Simulation summary

Formula	Symmetry	Method	Result
BeBr₆Na₄	Cc	r2SCAN+rVV10	mean Bader charge on sodium atoms 0.87 e; mean Bader charge on beryllium atoms 1.69 e; mean Bader charge on bromine atoms -0.86 e
LaNi3PtB	P6/mmm	r2SCAN meta-GGA	bare intraband plasma frequency ħω_p 3.43 eV; smallest principal value of unscreened ħω_p 2.28 eV; lowest-energy plasmon 9.26 eV; αs (opaque sample) 42 %; visible light transmittance of a 10 nm film 19 %; spectral extent of optical hyperbolicity 0.00 eV